Ba₂CuO₂Se [P4/mmm], temperature: 300 K by r²SCAN => wavenumber below which vibrational modes carry 50% of the heat current 70 1/cm, wavenumber below which vibrational modes carry 90% of the heat current 196 1/cm
Ni2ScSbO6 [R3], at 600 K by r²SCAN+U => wavenumber below which vibrational modes carry 50% of the heat current 75 1/cm, wavenumber below which vibrational modes carry 90% of the heat current 163 1/cm